Computed values

Crystal  Space group  Method  Result
Sn2SrO3  P21/m, no. 11  DFT (PBE)  conventional cell volume (12 atoms) 221.1 Å³
niobium(IV) carbide  P-6m2, no. 187  PET-MAD-S 1.6 (machine-learned potential)  unit-cell volume (2 atoms) 23.32 Å³
Ta4AsBr  P4mm, no. 99  DFT (PBE)  conventional cell volume 125.1 Å³; number of formula units Z 1
Hf3ZrNi4Sn4  P-43m  DFT (LDA)  unit cell volume 215.7 Å³; number of formula units Z 1
cesium chloride  F-43m, no. 216  SevenNet-l3i5 (machine-learned potential)  unit cell volume (8 atoms) 507.1 Å³; volume per atom 63.39 Å³
CuNaSe2  Pnnm, no. 58  DFT (r2SCAN)  volume of the unit cell (8 atoms) 180.8 Å³
SnAl2Sr3O9  P-3m1, no. 164  MS-B86bl  volume of the conventional unit cell (Z = 1) 181.7 Å³
AgMoO6As  P21/c, no. 14  DFT (r2SCAN)  unit cell volume 483.5 Å³; number of atoms in the cell 36
HfMgLi6O6  R3, no. 146  DFT (r2SCAN)  cell volume V (hexagonal axes) 396.5 Å³; number of formula units Z 3; volume per atom 9.440 Å³
ZrHfO2Se2  Pmm2, no. 25  rSCAN  cell volume V 118.9 Å³; number of formula units Z 1
HgCu2Rh3Mg15  C2/m, no. 12  PET-OMAD-S (machine-learned potential)  cell volume (Z = 2) 802.8 Å³; volume per atom 19.11 Å³
BiGa2Sb  P-4m2, no. 115  PET-OMAD-S (machine-learned potential)  unit-cell volume (4 atoms) 120.1 Å³; volume per atom 30.03 Å³
Ga2RuLi  Fm-3m, no. 225  SevenNet-l3i5 (machine-learned potential)  cell volume V 224.2 Å³; number of formula units Z 4
Ca2K2PAs  P4mm, no. 99  rMS-RPBEl  unit-cell volume 206.7 Å³; number of formula units Z 1; volume per atom 34.45 Å³
chromium dibromide  P-1, no. 2  rev-vdW-DF2  cell volume (3 atoms) 78.42 Å³
LiCd2InS4  Pmn21  DFT (r2SCAN)  cell volume V (Z = 2) 386.1 Å³; volume per atom 24.13 Å³